Computed values

We ran DFT-r2SCAN on BaSrCaSeO₆ in No. 216 and found that its rms displacement along one axis at 298 K (Ba) is 0.073 Å, its rms displacement along one axis at 298 K (Sr) is 0.106 Å, its rms displacement along one axis at 298 K (Ca) is 0.067 Å, its rms displacement along one axis at 298 K (Se) is 0.055 Å and its rms displacement along one axis at 298 K (O) is 0.106 Å.